Task: estimate the DFT-PBE result for Sr3MgNb2O9 (space group P-3m1).
Answer: unit cell volume 197.4 Å³, number of atoms in the cell 15 and volume per atom 13.16 Å³